Calculated properties

formula  symmetry  method  result
PdAgBr<sub>4</sub>  C2/c  r2SCAN+rVV10 shifted to the HSE06 gap  static refractive index n(0) 3.06; optical dielectric constant 9.38; index of refraction n for 589 nm light 2.45; long-wavelength Δn 0.335; birefringence at a wavelength of 589 nm 1.248; optical absorption edge at 1 μm⁻¹ (direct transitions only) 1.16 eV
PbCaBa<sub>2</sub>F<sub>8</sub>  I4/mmm  r2SCAN shifted to the HSE06 gap+SOC  static refractive index n(0) 1.60; optical dielectric constant 2.55; index of refraction n for 589 nm light 1.61; long-wavelength Δn 0.002; birefringence at a wavelength of 589 nm 0.001; Abbe number V<sub>d</sub> 52
RbAlUS4  P-1  r2SCAN+rVV10 shifted to the HSE06 gap  static refractive index n(0) 2.17; optical dielectric constant 4.71; index of refraction n for 589 nm light 2.30; long-wavelength Δn 0.139; birefringence at a wavelength of 589 nm 0.216; optical absorption edge at 1 μm⁻¹ (direct transitions only) 2.34 eV
TiSrSi<sub>2</sub>O<sub>7</sub>  Cmcm  r2SCAN shifted to the HSE06 gap  static refractive index n(0) 1.73; optical dielectric constant 3.01; index of refraction n for 589 nm light 1.75; long-wavelength Δn 0.107; birefringence at a wavelength of 589 nm 0.114; Abbe number V<sub>d</sub> 53
Co5GaS8  F-43m  r2SCAN shifted to the HSE06 gap  static refractive index n(0) 3.77; optical dielectric constant 14.2; index of refraction n for 589 nm light 3.91; optical absorption edge at 1 μm⁻¹ (direct transitions only) 1.11 eV; theoretical E<sub>onset</sub> − E<sub>g</sub> 0.37 eV; optical absorption edge at 10 μm⁻¹ (direct transitions only) 1.52 eV
AlCo<sub>2</sub>Nb<sub>2</sub>Sb  I-42d  r2SCAN shifted to the HSE06 gap  static refractive index n(0) 4.50; optical dielectric constant 20.3; index of refraction n for 589 nm light 6.26; long-wavelength Δn 0.011; birefringence at a wavelength of 589 nm 0.017; optical absorption edge at 1 μm⁻¹ (direct transitions only) 1.49 eV
C<sub>18</sub>H<sub>6</sub>S<sub>3</sub>  P2<sub>1</sub>  r2SCAN+rVV10 shifted to the HSE06 gap  static refractive index n(0) 2.19; optical dielectric constant 4.78; index of refraction n for 589 nm light 2.35; long-wavelength Δn 0.649; birefringence at a wavelength of 589 nm 0.814; Abbe number V<sub>d</sub> 8.2
Sc<sub>2</sub>MgS<sub>4</sub>  Fd-3m  r2SCAN shifted to the HSE06 gap  static refractive index n(0) 2.38; optical dielectric constant 5.66; index of refraction n for 589 nm light 2.54; optical absorption edge at 1 μm⁻¹ (direct transitions only) 2.95 eV; theoretical E<sub>onset</sub> − E<sub>g</sub> 0.32 eV; optical absorption edge at 10 μm⁻¹ (direct transitions only) 3.62 eV